Computed values

## Al5GaAs4Sb2 (space group Cm)
r2SCAN meta-GGA results
unit cell volume: 596.9 Å³
number of atoms in the cell: 24

## α-NaFeO2-type KBiSe2
r2SCAN meta-GGA results
unit cell volume (hexagonal axes, 12 atoms): 367.0 Å³

## Pb3ZrHf2O9 (space group Cm, monoclinic)
MACE-MPA-0 (machine-learned potential) results
volume of the conventional unit cell (30 atoms): 446.5 Å³

## Sc2InGaS6 (space group R3, rhombohedral)
GGA-PBEsol results
cell volume (hexagonal axes): 612.2 Å³
number of atoms in the cell: 30
volume per atom: 20.41 Å³

## YNi2B2C (space group I4/mmm)
GGA-PBEsol results
unit cell volume (12 atoms): 126.7 Å³

## Sc4Hf2Ta4SnC8 (space group P2/m, monoclinic)
r2SCAN meta-GGA results
unit cell volume: 269.0 Å³
number of formula units Z: 1

## Li3TaO4 (space group P2/c, monoclinic)
r²SCAN+rVV10 results
unit cell volume: 441.1 Å³
number of formula units Z: 6

## B7NAs6 (space group I-4m2, tetragonal)
PET-OMat-S (machine-learned potential) results
unit cell volume (Z = 2): 356.7 Å³